Simulation summary

| Crystal | Space group | Theory | Result |
|---|---|---|---|
| PtTe | P42/mmc | PBEsol | unit cell volume 104.6 Å³; number of atoms in the cell 4 |
| BaMnO4 | I41/amd | r2SCAN | unit cell volume 419.3 Å³; number of atoms in the cell 24 |
| Pb2TeS | P4/mmm | SCAN | unit cell volume (4 atoms) 122.3 Å³ |
| TiTa5 | P21/m | r2SCAN | unit cell volume 214.4 Å³; number of formula units Z 2 |